Simulation summary

La6CoPtIn2 [P-1, #2] by r²SCAN → total magnetic moment per atom 0.00 μB/atom
CsZnInAs2 [P42/mmc, #131] by HSE06+D3 → total magnetic moment per atom 0.00 μB/atom
TiMo3As4 [Pm] by r2SCAN+rVV10 → total magnetic moment per atom 0.00 μB/atom
Cu2HgBe2O6 [P1, #1] by r2SCAN+rVV10 → total magnetic moment per atom 0.00 μB/atom
iron(III) fluoride (FeF3) [P6322, #182] by r2SCAN+U → total magnetic moment per atom 0.00 μB/atom
La6AlCrO2 [Fm-3m, #225] by r²SCAN (remark: doubtful: two programs disagree under PBEsol) → total magnetic moment per atom 0.39 μB/atom
Na2CuPd2O6 [C2/m] by r2SCAN+U → total magnetic moment per atom 0.00 μB/atom
(010)-oriented RuRh2Co2Al5 surface [Cm, #8], d_slab = 4.1 Å by HSE → total magnetic moment per atom 0.28 μB/atom
Hf2Mn3Ir [R-3m, #166] by r²SCAN (remark: not the ground state) → total magnetic moment per atom 1.30 μB/atom
V13Ga3 [Amm2, #38] by r²SCAN → total magnetic moment per atom 0.00 μB/atom
NiIr2F9 [P321, #150] by r2SCAN+U → total magnetic moment per atom 0.08 μB/atom
orthorhombic URe2 by r²SCAN → total magnetic moment per atom 0.55 μB/atom
ScVAs [Pnma, #62] by r²SCAN → total magnetic moment per atom 0.00 μB/atom
sodium indate (NaInO2) [R-3m, #166] by r2SCAN+rVV10 → total magnetic moment per atom 0.00 μB/atom
Cd2ZnSe3 [Imm2] by HSE → total magnetic moment per atom 0.00 μB/atom
CsHgGa2Br8 [R-3] by r2SCAN+rVV10 → total magnetic moment per atom 0.00 μB/atom
Ba5Sb3H [I4/mcm, #140] by r²SCAN → total magnetic moment per atom 0.00 μB/atom
CsRb2MnO4 [I-4, #82], fixed CsRb2ReO4 cell by PBEsol+U → total magnetic moment per atom 0.25 μB/atom
manganese diboride (MnB2) [P6/mmm, #191] by MS0 → total magnetic moment per atom 0.00 μB/atom [experiment: saturation moment per atom 0.19 μB (per Mn atom, corrected for Mn3B4 impurity)]
Fe5Ir3 [Cmmm, #65] by r²SCAN → total magnetic moment per atom 2.31 μB/atom
VMnP [Pnma, #62] by r²SCAN → total magnetic moment per atom 0.00 μB/atom
Rb5Ti4O6F9 [C2/c, #15] by HSE → total magnetic moment per atom 0.00 μB/atom
Al4SiC2 [R-3m, #166] by r²SCAN → total magnetic moment per atom 0.00 μB/atom
Ca3CTe [C2/m] by r²SCAN → total magnetic moment per atom 0.00 μB/atom